Simulation summary

Pt$_{7}$Ca$_{2}$ in R$\bar{3}$m by DFT (r2SCAN) => hull distance 0.0 meV/atom, cohesive energy E$_{c}$ 5.63 eV per atom, N(E$_{F}$) 0.45 per eV per atom, Sommerfeld constant without mass enhancement 9.54 mJ/(mol K²), calculated density 14.58 g/cm^3, energy of formation including the spin-orbit interaction -0.721 eV per atom
Rh$_{6}$YP$_{4}$ in P$\bar{6}$ by DFT (r2SCAN) => hull distance 47 meV/atom, cohesive energy E$_{c}$ 5.56 eV per atom, N(E$_{F}$) 0.39 per eV per atom, Sommerfeld constant without mass enhancement 10.1 mJ/(mol K²), calculated density 8.76 g/cm^3
Zn$_{2}$Au$_{2}$AgBa in P$\bar{3}$m1 by DFT (r2SCAN) => hull distance 21 meV/atom, cohesive energy E$_{c}$ 2.89 eV per atom, N(E$_{F}$) 0.29 per eV per atom, Sommerfeld constant without mass enhancement 4.08 mJ/(mol K²), calculated density 9.65 g/cm^3, energy of formation including the spin-orbit interaction -0.451 eV per atom
FeCu$_{6}$O$_{8}$ in Fm$\bar{3}$m by r²SCAN+U => hull distance 80 meV/atom, N(E$_{F}$) 0.01 per eV per atom, Sommerfeld constant without mass enhancement 0.3 mJ/(mol K²), calculated density 5.05 g/cm^3
Cu$_{3}$Pt$_{4}$Fe$_{2}$ in C2/m by DFT (r2SCAN) => hull distance 43 meV/atom, cohesive energy E$_{c}$ 5.11 eV per atom, N(E$_{F}$) 0.40 per eV per atom, Sommerfeld constant without mass enhancement 8.46 mJ/(mol K²), calculated density 14.81 g/cm^3, energy of formation including the spin-orbit interaction -0.234 eV per atom
AlAgIrLa$_{2}$ in P2$_{1}$/m by DFT (r2SCAN) => hull distance 64 meV/atom, cohesive energy E$_{c}$ 4.87 eV per atom, N(E$_{F}$) 0.74 per eV per atom, Sommerfeld constant without mass enhancement 8.70 mJ/(mol K²), calculated density 8.09 g/cm^3, energy of formation including the spin-orbit interaction -0.579 eV per atom
Pd$_{2}$SrSi$_{2}$ in P4/nmm by DFT (r2SCAN) => hull distance 30 meV/atom, cohesive energy E$_{c}$ 4.60 eV per atom, N(E$_{F}$) 0.44 per eV per atom, Sommerfeld constant without mass enhancement 5.15 mJ/(mol K²), calculated density 6.39 g/cm^3
SnPt$_{6}$Ba$_{2}$Ge in C2/m by DFT (r2SCAN) => hull distance 24 meV/atom, cohesive energy E$_{c}$ 5.27 eV per atom, N(E$_{F}$) 0.27 per eV per atom, Sommerfeld constant without mass enhancement 6.4 mJ/(mol K²), calculated density 11.83 g/cm^3, energy of formation including the spin-orbit interaction -0.696 eV per atom
Ga$_{2}$MnMg in P4/mmm by DFT (r2SCAN) => hull distance 51 meV/atom, cohesive energy E$_{c}$ 2.82 eV per atom, N(E$_{F}$) 0.27 per eV per atom, Sommerfeld constant without mass enhancement 2.52 mJ/(mol K²), calculated density 5.61 g/cm^3
Ga$_{6}$V$_{5}$Ta$_{5}$ in Pm by DFT (r2SCAN) => hull distance 15 meV/atom, cohesive energy E$_{c}$ 5.32 eV per atom, N(E$_{F}$) 0.70 per eV per atom, Sommerfeld constant without mass enhancement 26.2 mJ/(mol K²), calculated density 10.78 g/cm^3, energy of formation including the spin-orbit interaction -0.314 eV per atom
CrHfGe$_{2}$ in Pbam by DFT (r2SCAN) => hull distance 0.0 meV/atom, cohesive energy E$_{c}$ 4.80 eV per atom, N(E$_{F}$) 0.54 per eV per atom, Sommerfeld constant without mass enhancement 5.04 mJ/(mol K²), calculated density 9.66 g/cm^3, energy of formation including the spin-orbit interaction -0.402 eV per atom
BiIn$_{4}$Te$_{2}$ in C2/m by r²SCAN+rVV10 => hull distance 105 meV/atom, cohesive energy E$_{c}$ 2.75 eV per atom, N(E$_{F}$) 0.32 per eV per atom, Sommerfeld constant without mass enhancement 5.32 mJ/(mol K²), calculated density 6.71 g/cm^3, energy of formation including the spin-orbit interaction -0.153 eV per atom
CuIBr in P21/c by r²SCAN+U+rVV10 => hull distance 58 meV/atom, N(E$_{F}$) 0.64 per eV per atom, Sommerfeld constant without mass enhancement 4.56 mJ/(mol K²), calculated density 5.12 g/cm^3, energy of formation including the spin-orbit interaction -0.297 eV per atom
SnAsSe4 in C2/m by r²SCAN+rVV10 => hull distance 83 meV/atom, cohesive energy E$_{c}$ 3.08 eV per atom, N(E$_{F}$) 0.40 per eV per atom, Sommerfeld constant without mass enhancement 5.64 mJ/(mol K²), calculated density 5.71 g/cm^3, energy of formation including the spin-orbit interaction -0.193 eV per atom
ZnMgBa$_{2}$ in P4/mmm by DFT (r2SCAN) => hull distance 66 meV/atom, cohesive energy E$_{c}$ 1.89 eV per atom, N(E$_{F}$) 0.74 per eV per atom, Sommerfeld constant without mass enhancement 7.00 mJ/(mol K²), calculated density 3.99 g/cm^3
Cu$_{4}$MgSb in F$\bar{4}$3m by DFT (r2SCAN) => hull distance 122 meV/atom, cohesive energy E$_{c}$ 3.35 eV per atom, N(E$_{F}$) 0.33 per eV per atom, Sommerfeld constant without mass enhancement 4.62 mJ/(mol K²), calculated density 7.58 g/cm^3, energy of formation including the spin-orbit interaction -0.044 eV per atom
SrRb$_{3}$Cs$_{2}$Br$_{6}$ in C2/m by r²SCAN+rVV10 => hull distance 82 meV/atom, cohesive energy E$_{c}$ 3.15 eV per atom, N(E$_{F}$) 0.23 per eV per atom, Sommerfeld constant without mass enhancement 6.6 mJ/(mol K²), calculated density 3.50 g/cm^3
Ag$_{3}$Ba in Pmmn by DFT (r2SCAN) => hull distance 46 meV/atom, cohesive energy E$_{c}$ 2.84 eV per atom, N(E$_{F}$) 0.38 per eV per atom, Sommerfeld constant without mass enhancement 3.60 mJ/(mol K²), calculated density 7.07 g/cm^3
NiLa$_{4}$Te$_{3}$ in Cmmm by r²SCAN+rVV10 => hull distance 66 meV/atom, cohesive energy E$_{c}$ 5.05 eV per atom, N(E$_{F}$) 0.68 per eV per atom, Sommerfeld constant without mass enhancement 12.80 mJ/(mol K²), calculated density 6.46 g/cm^3, energy of formation including the spin-orbit interaction -1.375 eV per atom
Rh$_{5}$HfSc$_{4}$ in P4/mmm by DFT (r2SCAN) => hull distance 7 meV/atom, cohesive energy E$_{c}$ 6.01 eV per atom, N(E$_{F}$) 0.50 per eV per atom, Sommerfeld constant without mass enhancement 11.7 mJ/(mol K²), calculated density 8.65 g/cm^3, energy of formation including the spin-orbit interaction -1.041 eV per atom
Au$_{4}$IrY$_{5}$ in P4/mmm by DFT (r2SCAN) => hull distance 35 meV/atom, cohesive energy E$_{c}$ 5.05 eV per atom, N(E$_{F}$) 0.58 per eV per atom, Sommerfeld constant without mass enhancement 13.6 mJ/(mol K²), calculated density 10.56 g/cm^3, energy of formation including the spin-orbit interaction -0.922 eV per atom
BiSn$_{2}$Au$_{2}$ in P4/mbm by DFT (r2SCAN) => hull distance 155 meV/atom, cohesive energy E$_{c}$ 3.08 eV per atom, N(E$_{F}$) 0.43 per eV per atom, Sommerfeld constant without mass enhancement 5.10 mJ/(mol K²), calculated density 11.7 g/cm^3, energy of formation including the spin-orbit interaction 0.068 eV per atom
Ru$_{5}$NiNb$_{4}$ in C2/m by DFT (r2SCAN) => hull distance 40 meV/atom, cohesive energy E$_{c}$ 6.44 eV per atom, N(E$_{F}$) 0.52 per eV per atom, Sommerfeld constant without mass enhancement 12.3 mJ/(mol K²), calculated density 10.27 g/cm^3
AuAgSr$_{4}$N$_{2}$ in Amm2 by DFT (r2SCAN) => hull distance 5 meV/atom, cohesive energy E$_{c}$ 3.52 eV per atom, N(E$_{F}$) 0.05 per eV per atom, Sommerfeld constant without mass enhancement 0.88 mJ/(mol K²), calculated density 5.96 g/cm^3, energy of formation including the spin-orbit interaction -0.634 eV per atom